DFT results

At the r2SCAN+DMFT at 600 K with a fixed double counting level, CuAl2-type Ta2Ni (I4/mcm) shows a spectral weight on magnetic ions normalised to the total at the poorer edge of the DMFT energy gap, assigned 0 if there is no gap or a broad band sets it of 0.00 % and an electronic heat capacity coefficient by DMFT of 7.11 mJ/(mol K²).
According to r2SCAN+DMFT at 600 K with a fixed double counting, CoNi4 (R-3m) has a spectral weight on magnetic ions normalised to the total at the poorer edge of the DMFT energy gap, assigned 0 if there is no gap or a broad band sets it of 0.00 % and an electronic heat capacity coefficient by DMFT of 64.5 mJ/(mol K²).
According to PBEsol+DMFT at 600 K with a fixed double counting, V6InSn (Pm-3) (double counting: fixed, bands: pbesol, kelvin: 600) has a spectral weight on magnetic ions normalised to the total at the poorer edge of the DMFT energy gap, assigned 0 if there is no gap or a broad band sets it of 0.00 % and an electronic heat capacity coefficient by DMFT of 60.0 mJ/(mol K²).
At the PBEsol+DMFT at 600 K with a fixed double counting level, BaCo2AsP (I4mm) (double counting: fixed, bands: pbesol, kelvin: 600) shows a spectral weight on magnetic ions normalised to the total at the poorer edge of the DMFT energy gap, assigned 0 if there is no gap or a broad band sets it of 0.00 % and an electronic heat capacity coefficient by DMFT of 21.0 mJ/(mol K²).
According to r2SCAN+DMFT at 600 K with a fixed double counting, Ti8C5 (R-3m) has a spectral weight on magnetic ions normalised to the total at the poorer edge of the DMFT energy gap, assigned 0 if there is no gap or a broad band sets it of 0.00 % and an electronic heat capacity coefficient by DMFT of 6.9 mJ/(mol K²).
According to r2SCAN+DMFT at 600 K with a fixed double counting, Ti4TaC4 (I4/m) has a spectral weight on magnetic ions normalised to the total at the poorer edge of the DMFT energy gap, assigned 0 if there is no gap or a broad band sets it of 0.00 % and an electronic heat capacity coefficient by DMFT of 8.73 mJ/(mol K²).
At the PBEsol+DMFT at 600 K with a fixed double counting level, Ti2Mo2C3 (C2/m) shows a spectral weight on magnetic ions normalised to the total at the poorer edge of the DMFT energy gap, assigned 0 if there is no gap or a broad band sets it of 0.00 % and an electronic heat capacity coefficient by DMFT of 6.3 mJ/(mol K²).
According to PBEsol+DMFT at 600 K with a fixed double counting, Ni3Cu13 (Amm2) (double counting: fixed, bands: pbesol, kelvin: 600) has a spectral weight on magnetic ions normalised to the total at the poorer edge of the DMFT energy gap, assigned 0 if there is no gap or a broad band sets it of 0.00 % and an electronic heat capacity coefficient by DMFT of 18.1 mJ/(mol K²).
According to PBEsol+DMFT at 600 K with a fixed double counting, TiTa2B2 (P4/mbm) has a spectral weight on magnetic ions normalised to the total at the poorer edge of the DMFT energy gap, assigned 0 if there is no gap or a broad band sets it of 0.00 % and an electronic heat capacity coefficient by DMFT of 8.015 mJ/(mol K²).
At the PBEsol+DMFT at 600 K with a fixed double counting level, Ca2NiSi3 (Fmmm) shows a spectral weight on magnetic ions normalised to the total at the poorer edge of the DMFT energy gap, assigned 0 if there is no gap or a broad band sets it of 0.00 % and an electronic heat capacity coefficient by DMFT of 6 mJ/(mol K²).
At the PBEsol+DMFT at 600 K with a fixed double counting level, DyTi2Ga4 (I4/mmm) (remark: 4f levels left out) shows a spectral weight on magnetic ions normalised to the total at the poorer edge of the DMFT energy gap, assigned 0 if there is no gap or a broad band sets it of 0.00 % and an electronic heat capacity coefficient by DMFT of 20.58 mJ/(mol K²).
At the r2SCAN+DMFT at 600 K with a fixed double counting level, HfTiMn3SiH3 (P63mc) (double counting: fixed, bands: r2scan, kelvin: 600) shows a spectral weight on magnetic ions normalised to the total at the poorer edge of the DMFT energy gap, assigned 0 if there is no gap or a broad band sets it of 0.00 % and an electronic heat capacity coefficient by DMFT of 45.9 mJ/(mol K²).
At the PBEsol+DMFT at 600 K with a fixed double counting level, Ti3CrMn2C (Fd-3m) (double counting: fixed, bands: pbesol, kelvin: 600) shows a spectral weight on magnetic ions normalised to the total at the poorer edge of the DMFT energy gap, assigned 0 if there is no gap or a broad band sets it of 0.00 % and an electronic heat capacity coefficient by DMFT of 30.8 mJ/(mol K²).
According to r2SCAN+DMFT at 600 K with a fixed double counting, V7W2Mo2 (C2/m) has a spectral weight on magnetic ions normalised to the total at the poorer edge of the DMFT energy gap, assigned 0 if there is no gap or a broad band sets it of 0.00 % and an electronic heat capacity coefficient by DMFT of 34.9 mJ/(mol K²).
At the r2SCAN+DMFT at 600 K with a fixed double counting level, ScTi2N (Cmmm) shows a spectral weight on magnetic ions normalised to the total at the poorer edge of the DMFT energy gap, assigned 0 if there is no gap or a broad band sets it of 0.00 % and an electronic heat capacity coefficient by DMFT of 9.2 mJ/(mol K²).
According to PBEsol+DMFT at 600 K with a fixed double counting, FeAlGe (P4/nmm) (double counting: fixed, bands: pbesol, kelvin: 600) has a spectral weight on magnetic ions normalised to the total at the poorer edge of the DMFT energy gap, assigned 0 if there is no gap or a broad band sets it of 0.00 % and an electronic heat capacity coefficient by DMFT of 7.8 mJ/(mol K²).
According to PBEsol+DMFT at 600 K with a fixed double counting, Ti2Zn2In (P4/m) (double counting: fixed, bands: pbesol, kelvin: 600) has a spectral weight on magnetic ions normalised to the total at the poorer edge of the DMFT energy gap, assigned 0 if there is no gap or a broad band sets it of 0.00 % and an electronic heat capacity coefficient by DMFT of 8.85 mJ/(mol K²).
According to r2SCAN+DMFT at 600 K with a fixed double counting, Ni4AlSi3 (Pm) has a spectral weight on magnetic ions normalised to the total at the poorer edge of the DMFT energy gap, assigned 0 if there is no gap or a broad band sets it of 0.00 % and an electronic heat capacity coefficient by DMFT of 4.0 mJ/(mol K²).
According to r2SCAN+DMFT at 600 K with a fixed double counting, ZrMn6Si6 (P6/mmm) has a spectral weight on magnetic ions normalised to the total at the poorer edge of the DMFT energy gap, assigned 0 if there is no gap or a broad band sets it of 0.00 % and an electronic heat capacity coefficient by DMFT of 110 mJ/(mol K²).
At the r2SCAN+DMFT at 600 K with a fixed double counting level, Ho2NiSi (P21/m) (remark: 4f levels left out) shows a spectral weight on magnetic ions normalised to the total at the poorer edge of the DMFT energy gap, assigned 0 if there is no gap or a broad band sets it of 0.00 % and an electronic heat capacity coefficient by DMFT of 3.80 mJ/(mol K²).
At the r2SCAN+DMFT at 600 K with a fixed double counting level, TiV2C (P4/nmm) (double counting: fixed, bands: r2scan, kelvin: 600) shows a spectral weight on magnetic ions normalised to the total at the poorer edge of the DMFT energy gap, assigned 0 if there is no gap or a broad band sets it of 0.00 % and an electronic heat capacity coefficient by DMFT of 10.4 mJ/(mol K²).
According to PBEsol+DMFT at 600 K with a fixed double counting, TaV4CoGa4 (P4/m) (double counting: fixed, bands: pbesol, kelvin: 600) has a spectral weight on magnetic ions normalised to the total at the poorer edge of the DMFT energy gap, assigned 0 if there is no gap or a broad band sets it of 0.00 % and an electronic heat capacity coefficient by DMFT of 32 mJ/(mol K²).
According to r2SCAN+DMFT at 600 K with a fixed double counting, Ti3C (Immm) has a spectral weight on magnetic ions normalised to the total at the poorer edge of the DMFT energy gap, assigned 0 if there is no gap or a broad band sets it of 0.00 % and an electronic heat capacity coefficient by DMFT of 9.56 mJ/(mol K²).
At the r2SCAN+DMFT at 600 K with a fixed double counting level, Ti3NbC4 (Cmmm) shows a spectral weight on magnetic ions normalised to the total at the poorer edge of the DMFT energy gap, assigned 0 if there is no gap or a broad band sets it of 0.00 % and an electronic heat capacity coefficient by DMFT of 4.16 mJ/(mol K²).
According to r2SCAN+DMFT at 600 K with a fixed double counting, GdCoAl4 (Cmcm) (double counting: fixed, bands: r2scan, kelvin: 600) has a spectral weight on magnetic ions normalised to the total at the poorer edge of the DMFT energy gap, assigned 0 if there is no gap or a broad band sets it of 0.00 % and an electronic heat capacity coefficient by DMFT of 5.16 mJ/(mol K²).
According to r2SCAN+DMFT at 600 K with a fixed double counting, TiCuSi (Pnma) has a spectral weight on magnetic ions normalised to the total at the poorer edge of the DMFT energy gap, assigned 0 if there is no gap or a broad band sets it of 0.00 % and an electronic heat capacity coefficient by DMFT of 4.35 mJ/(mol K²).
According to PBEsol+DMFT at 600 K with a fixed double counting, CaMgNi4 (F-43m) has a spectral weight on magnetic ions normalised to the total at the poorer edge of the DMFT energy gap, assigned 0 if there is no gap or a broad band sets it of 0.00 % and an electronic heat capacity coefficient by DMFT of 27.42 mJ/(mol K²).
At the PBEsol+DMFT at 600 K with a fixed double counting level, V6SbP (Pmna) shows a spectral weight on magnetic ions normalised to the total at the poorer edge of the DMFT energy gap, assigned 0 if there is no gap or a broad band sets it of 0.00 % and an electronic heat capacity coefficient by DMFT of 12.0 mJ/(mol K²).
According to r2SCAN+DMFT at 600 K with a fixed double counting, Ti6Ga2N (P-3m1) (double counting: fixed, bands: r2scan, kelvin: 600) has a spectral weight on magnetic ions normalised to the total at the poorer edge of the DMFT energy gap, assigned 0 if there is no gap or a broad band sets it of 0.00 % and an electronic heat capacity coefficient by DMFT of 25.02 mJ/(mol K²).
According to r2SCAN+DMFT at 600 K with a fixed double counting, Y3Ni3Ga8 (Cm) has a spectral weight on magnetic ions normalised to the total at the poorer edge of the DMFT energy gap, assigned 0 if there is no gap or a broad band sets it of 0.00 % and an electronic heat capacity coefficient by DMFT of 15.7 mJ/(mol K²).
At the PBEsol+DMFT at 600 K with a fixed double counting level, Hf2V3FeC2 (P4mm) (double counting: fixed, bands: pbesol, kelvin: 600) shows a spectral weight on magnetic ions normalised to the total at the poorer edge of the DMFT energy gap, assigned 0 if there is no gap or a broad band sets it of 0.00 % and an electronic heat capacity coefficient by DMFT of 20.8 mJ/(mol K²).
At the r2SCAN+DMFT at 600 K with a fixed double counting level, TiCoPt2 (P4/mmm) shows a spectral weight on magnetic ions normalised to the total at the poorer edge of the DMFT energy gap, assigned 0 if there is no gap or a broad band sets it of 0.00 % and an electronic heat capacity coefficient by DMFT of 12.64 mJ/(mol K²).